Computed values

r2SCAN+D4 run on HfTiCl4 (Pmn2_1) finished: cell volume V (12 atoms) = 254.2 Å³, volume per atom = 21.18 Å³